Simulation summary

[r²SCAN+rVV10] niobium phosphide (#187), treated as non-magnetic: calculated density = 6.46 g/cc, cohesive energy = 6.27 eV/atom, DOS at EF = 0.185 per eV per atom; vs measured: NbP (α): density = 6.4 g/cm³ (X-ray)